Computed values

* LiZn₂AlO₄ (I-42m): r²SCAN+D3(BJ) lowest zone-center optical phonon frequency (negative if imaginary) 160.5 cm-1, mean clamped-ion dielectric constant 3.300, directionally averaged long-wavelength refractive index 1.817, birefringence (ne − no) -0.001
* Ag2SiTe3 (Cmc21), holes: r²SCAN + spin-orbit coupling (remark: The undoped crystal's own electrons and holes change the coefficient by 10 μV/K or more up to 10¹⁹ per cm³ at 900 K, and the second set's often at heavier doping and lower temperature too. Those values hang on the gap, and on giving electrons and holes the same relaxation time. r2SCAN usually makes a gap too narrow. HSE06 gives these bands a gap of 1.12 eV) peak relaxation-time-normalized power factor at 300 K with S at least 100 μV K⁻¹ in absolute value 8.0 ×10¹⁰ W/(m K² s)
* LaTeSe₂O (P4/nmm): PBEsol formation energy per atom -1.61 eV per atom
* Sc₃PtZn₂(11-20) surface (P-3m1): r2SCAN work function 3.85 eV
* Cm InGa3N4(010) [wurtzite (11-20)] on Fm-3m MgS(100): r²SCAN+rVV10 with HSE06 band edges VBM of InGa₃N₄ relative to MgS 0.07 eV, CBM of InGa₃N₄ relative to MgS -1.58 eV
* Y₂Ni₂In (Cmmm): r2SCAN ε″ (interband, 3 eV) 12, ε″ (interband, 5 eV) 6.4
* ordered HfS₁.₂₅Se₀.₇₅ (Pm): rVV10 lowest zone-center optical phonon frequency (negative if imaginary) 21.66 cm-1
* Heusler ScPt₂In: r2SCAN cell volume per atom 17.6 Å³ per atom